Simulation summary

Calculations on titanium vanadium oxide (Ti3VO8) in P2/m with MACE-MPA-0 (machine-learned potential) yield a volume of the conventional unit cell (12 atoms) of 127.5 Å³ and a volume per atom of 10.63 Å³.
With r2SCAN+rVV10, we obtain for Bi3AsTe3 in Pm a volume of the conventional unit cell (Z = 2) of 471.7 Å³ and a volume per atom of 33.69 Å³.
With PET-MAD-S 1.6 (machine-learned potential), we obtain for the In-Cu-Sn compound In2CuSn in P2_1/m a volume of the conventional unit cell (Z = 2) of 177.9 Å³.
With MACE-MPA-0+D3(BJ) (machine-learned potential), we obtain for lithium thallium oxide (LiTlO) in Pmmn a volume of the conventional unit cell of 110.0 Å³, a number of atoms in the cell of 6 and a volume per atom of 18.33 Å³.
Calculations on NbTe2Br6 in P-1 with r2SCAN+rVV10 yield a volume of the conventional unit cell of 609.8 Å³ and a number of atoms in the cell of 18.
With PBE+D3(BJ), we obtain for ordered Mo0.5W0.5PCl in P-6m2 a volume of the conventional unit cell (6 atoms) of 102.1 Å³.
Calculations on zirconium vanadium carbide (Zr2VC3) in P-3m1 with DFT-HSE06 yield a volume of the conventional unit cell of 68.45 Å³ and a number of atoms in the cell of 6.
With r2SCAN+rVV10, we obtain for Rb2CuInCl6 in Fm-3m a volume of the conventional unit cell of 1007 Å³ and a number of atoms in the cell of 40.
Calculations on TiNa2TeO6 in R3 with DFT-r2SCAN yield a volume of the conventional unit cell (hexagonal axes) of 370.8 Å³, a number of atoms in the cell of 30 and a volume per atom of 12.36 Å³.
With DFT-r2SCAN, we obtain for the Nb-Mo-Cu compound Nb6MoCu5 in Immm a volume of the conventional unit cell of 368.0 Å³ and a number of formula units Z of 2.
Calculations on TaCuAuAgTe4 in P222 with DFT-PBEsol yield a volume of the conventional unit cell (8 atoms) of 228.5 Å³.
Calculations on KCsBrI in P4mm with DFT-PBEsol yield a volume of the conventional unit cell of 186.6 Å³, a number of formula units Z of 1 and a volume per atom of 46.65 Å³.
With PBEsol+D3(BJ), we obtain for Hg4MgS4Se in R3m a volume of the conventional unit cell (hexagonal axes) of 752.7 Å³ and a number of formula units Z of 3.
Calculations on MgSnS2 in P63mc with DFT (LDA) yield a volume of the conventional unit cell of 188.7 Å³ and a number of formula units Z of 2.
Calculations on Mg6Tl2N in Fm-3m with HSEsol+SOC yield a volume of the conventional unit cell (36 atoms) of 676.7 Å³ and a volume per atom of 18.80 Å³.
With DFT-HSE06, we obtain for strontium lanthanum tantalum oxide (Sr2LaTaO6) in C2/m a volume of the conventional unit cell of 302.5 Å³ and a number of formula units Z of 2.